Simulation summary

DFT (r2SCAN) run on Ag₅In₂Sn (Pmmm, no. 47), neutral point defect V_Ag (site 3 of 4), calculated in a cell of 32 atoms finished: mean outward displacement of first-shell atoms from the defect site = -0.053 angstrom, maximum displacement of a host atom from its unrelaxed position = 0.213 angstrom
r²SCAN with spin–orbit coupling run on HfSn₂F₈ (C2/m, no. 12), holes finished: absolute Seebeck coefficient S(T = 300 K) at doping level N = 1e+18 cm⁻³ = 584 μV/K, absolute Seebeck coefficient S(T = 300 K) at doping level N = 1e+19 cm⁻³ = 387 μV/K, absolute Seebeck coefficient S(T = 300 K) at doping level N = 1e+20 cm⁻³ = 200 μV/K, absolute Seebeck coefficient S(T = 300 K) at doping level N = 1e+21 cm⁻³ = 83 μV/K
r²SCAN+rVV10 run on BaIn₂Se₂S₂ (Cccm, no. 66) finished: hydrostatic pressure coefficient of the energy gap = 33.5 meV/GPa, calculated bandgap volume deformation potential α_V = -1.07 eV, calculated direct-gap volume deformation potential a_V = -1.07 eV, bulk modulus B = 31.9 GPa
r²SCAN+D3(BJ) run on AlSe2 (P63/mmc) finished: E − E(P1) = 229.6 meV/atom